Calculated properties

Ho₂Sn₂O₇ (Fd3̄m, #227)
functional: r²SCAN shifted to the HSE06 gap
remark: 4f levels left out
RI (long-wavelength limit): 1.94
high-frequency dielectric constant ε∞: 3.76
real part of the complex refractive index at 589 nm: 1.97
Abbe no.: 43
energy at which direct absorption first reaches 1 per micrometre: 5.15 eV
calculated absorption onset relative to the band gap: 0.62 eV

C₂I₂F₄ (P2₁/c, #14)
functional: r²SCAN+rVV10 shifted to the HSE06 gap
RI (long-wavelength limit): 1.83
high-frequency dielectric constant ε∞: 3.36
real part of the complex refractive index at 589 nm: 1.90
long-wavelength refractive-index anisotropy: 0.336
Δn at 589 nm: 0.401
Abbe no.: 17

Mn(NH₃)₂F₂ (C2/m, #12)
functional: r²SCAN+U+rVV10 shifted to the HSE06 gap
RI (long-wavelength limit): 1.53
high-frequency dielectric constant ε∞: 2.33
real part of the complex refractive index at 589 nm: 1.54
long-wavelength refractive-index anisotropy: 0.016
Δn at 589 nm: 0.017
Abbe no.: 68

TlFeCl₄ (P2₁/m, #11)
functional: r²SCAN+U+rVV10 shifted to the HSE06 gap
RI (long-wavelength limit): 1.89
high-frequency dielectric constant ε∞: 3.56
real part of the complex refractive index at 589 nm: 1.98
long-wavelength refractive-index anisotropy: 0.056
Δn at 589 nm: 0.068
Abbe no.: 11